DFT results

SnGaPd (space group F-43m, cubic)
functional: AM05
volume of the conventional unit cell: 236.2 Å³
number of formula units Z: 4